DFT results

Calculations on Cu3VTe2Se2 in #35 with DFT (r2SCAN) yield a 50 K vibrational entropy of 39.2 J/(mol K), a 100 K vibrational entropy of 108.0 J/(mol K), a 200 K vibrational entropy of 216.0 J/(mol K), a 298 K vibrational entropy of 288.8 J/(mol K), a 600 K vibrational entropy of 424.0 J/(mol K) and a 1000 K vibrational entropy of 524.8 J/(mol K).
Calculations on BaMg5Ag2 in #71 with DFT (r2SCAN) yield a hull distance of 25 meV/atom, a cohesive energy per atom of 2.19 eV atom⁻¹, a D(E_F) of 0.62 per eV per atom, an unrenormalised electronic heat capacity coefficient of 11.68 mJ/(mol K²) and a theoretical density of 3.85 g/cm3.
With DFT (r2SCAN), we obtain for Ti3Cu in #223 a frequency of the lowest Γ-point optical mode (negative values denote imaginary frequencies) of 127.9 cm^-1, an average linear CTE at room temperature of 9.500 ppm/°C, a Grüneisen γ(300 K) of 1.431, a heat capacity C_p at room temperature of 97.40 J/(mol K) and an absolute entropy at 298.15 K of 122.64 J/(mol K).
Calculations on LaPd12 in #139 with DFT (r2SCAN) yield a hull distance of 27 meV/atom, a cohesive energy per atom of 4.33 eV atom⁻¹, a D(E_F) of 1.31 per eV per atom, an unrenormalised electronic heat capacity coefficient of 40.0 mJ/(mol K²) and a theoretical density of 10.91 g/cm3.
With DFT (r2SCAN), we obtain for Pd5Cu2Sb in #139 a hull distance of 6 meV/atom, a cohesive energy per atom of 4.12 eV atom⁻¹, a D(E_F) of 0.52 per eV per atom, an unrenormalised electronic heat capacity coefficient of 9.84 mJ/(mol K²), a theoretical density of 11.05 g/cm3 and a formation energy per atom including spin-orbit coupling of -0.264 eV atom⁻¹.
Calculations on V12CoGa3 in #47 with DFT (r2SCAN) yield a hull distance of 36 meV/atom, a cohesive energy per atom of 4.54 eV atom⁻¹, a D(E_F) of 1.07 per eV per atom, an unrenormalised electronic heat capacity coefficient of 40.3 mJ/(mol K²) and a theoretical density of 6.94 g/cm3.
Calculations on Mg8RhBi2 in #12 with DFT (r2SCAN) yield a hull distance of 88 meV/atom, a cohesive energy per atom of 2.35 eV atom⁻¹, a D(E_F) of 0.32 per eV per atom, an unrenormalised electronic heat capacity coefficient of 8.4 mJ/(mol K²), a theoretical density of 4.73 g/cm3 and a formation energy per atom including spin-orbit coupling of -0.184 eV atom⁻¹.
Calculations on W2C in #162 with DFT (r2SCAN) yield a Cp at room temperature of 61.2 J/(mol K), a heat capacity per unit mass at room temperature of 0.161 J g⁻¹ K⁻¹ and an electronic part of the specific heat of 1.2 J/(mol K).